Computed values

formula; symmetry; case; theory; result
intermetallic ScTi3Mn2Fe6; P3m1, no. 156; j: 0.57, double counting: fixed, kelvin: 600; PBEsol+DMFT at 600 K with J = 0.57 eV and a fixed double counting; magnetic ions' share of the states at the poorer edge of the gap by DMFT, taken as 0 if there is no gap or a wide band sets it 0.0 %
intermetallic LaCo3; P63/mmc, no. 194; double counting: fixed, kelvin: 600; PBEsol+DMFT at 600 K with a fixed double counting; magnetic ions' share of the states at the poorer edge of the gap by DMFT, taken as 0 if there is no gap or a wide band sets it 0.0 %
BaFe4Sb12; Im-3; -; PBEsol+DMFT at 600 K with a fixed double counting; magnetic ions' share of the states at the poorer edge of the gap by DMFT, taken as 0 if there is no gap or a wide band sets it 0.0 %
Pd2V3TeS6; P-62m, no. 189; -; PBEsol+DMFT at 600 K with a fixed double counting; magnetic ions' share of the states at the poorer edge of the gap by DMFT, taken as 0 if there is no gap or a wide band sets it 0.0 %
Ni3Sn; P63/mmc; double counting: fixed, kelvin: 600; PBEsol+DMFT at 600 K with a fixed double counting; magnetic ions' share of the states at the poorer edge of the gap by DMFT, taken as 0 if there is no gap or a wide band sets it 0.0 %
K3Ni4Co2Te6; Immm; j: 0.44, double counting: fixed, kelvin: 600; PBEsol+DMFT at 600 K with J = 0.44 eV and a fixed double counting; magnetic ions' share of the states at the poorer edge of the gap by DMFT, taken as 0 if there is no gap or a wide band sets it 0.0 %
cadmium manganese oxide (Cd2Mn3O8); C2/m, no. 12; double counting: following, kelvin: 600; PBEsol+DMFT at 600 K; "magnetic ions' share of the states at the poorer edge of the gap by DMFT, taken as 0 if there is no gap or a wide band sets it 45 %; mean lasting moment of the Mn atoms by DMFT 2.9 μB"
intermetallic Co2Pt; Cmcm, no. 63; double counting: fixed, kelvin: 600; PBEsol+DMFT at 600 K with a fixed double counting; magnetic ions' share of the states at the poorer edge of the gap by DMFT, taken as 0 if there is no gap or a wide band sets it 0.0 %